Simulation summary

| Crystal | Space group | Theory | Total magnetic moment [μB per formula unit] |
|---|---|---|---|
| rhombohedral Pt2Te3 | R-3m | optB86b-vdW | 0.00 |